With r2SCAN, harmonic, at constant volume, we obtain for YTaGe (No. 129) a harmonic vibrational heat capacity at 298 K calculated with r2SCAN of 71.1 J/(mol K).

With r2SCAN+DMFT at 600 K with a fixed double counting, we obtain for La$_{4}$Ni$_{3}$Ge (No. 25) a magnetic-ion PDOS normalized to the total DOS at the poorer DMFT gap edge (0 when the gap is absent or determined by a wide band) of 0.00 % and an electronic heat capacity coefficient by DMFT of 18.32 mJ/(mol K²).

With DFT-r2SCAN, we obtain for EuPdP (No. 194) a vibrational entropy at 50 K of 15.3 J/(mol K), a vibrational entropy at 100 K of 43.8 J/(mol K), a vibrational entropy at 200 K of 85.2 J/(mol K), a vibrational entropy at 298 K of 112.5 J/(mol K), a vibrational entropy at 600 K of 163.2 J/(mol K) and a vibrational entropy at 1000 K of 201.3 J/(mol K).

With r2SCAN+rVV10, we obtain for Cu$_{2}$CdSnTe$_{2}$Se$_{2}$ (No. 42) a C$_{v}$(50 K) of 88.0 J/(mol K), a C$_{v}$(100 K) of 150.4 J/(mol K), a C$_{v}$(200 K) of 184.8 J/(mol K), a C$_{v}$(298 K) of 192.8 J/(mol K), a C$_{v}$(600 K) of 197.6 J/(mol K) and a C$_{v}$(1000 K) of 199.2 J/(mol K).